First-principles data

Compound	Symmetry	System	Functional	Result
Tm(OH)₂Cl	P2₁/m	-	r2SCAN+rVV10	free path beyond which half of the heat is carried at 300 K by the Boltzmann equation in r2SCAN 27.1 nm; mean lattice thermal conductivity with one isotope of each element at 300 K by the Boltzmann equation in r2SCAN 5.62 W/(m K); share of the heat-carrying phonons' scattering that is by four-phonon collisions at 300 K by the Boltzmann equation in r2SCAN 9 %; lattice thermal conductivity in r2SCAN with dispersion forces at 300 K in the best direction 8.6 W/(m K); lattice thermal conductivity along a at 300 K by the Boltzmann equation in r2SCAN 5.20 W/(m K); lattice thermal conductivity along b at 300 K by the Boltzmann equation in r2SCAN 8.60 W/(m K)
RbY(TeO₃)₂	P2₁/c	temperature: 300	r²SCAN	free path beyond which half of the heat is carried at 300 K by the Boltzmann equation in r2SCAN 1.8 nm
RbZnAlP₂	P6₃mc	temperature: 300	r²SCAN	free path beyond which half of the heat is carried at 300 K by the Boltzmann equation in r2SCAN 18.1 nm